Computed values

Calculations on Ni15GeSi4 [P4/mmm] with r²SCAN yield a mean Bader basin volume (Ni) of 10.4 Å³, a mean Bader basin volume (Ge) of 12.2 Å³ and a mean Bader basin volume (Si) of 10.7 Å³.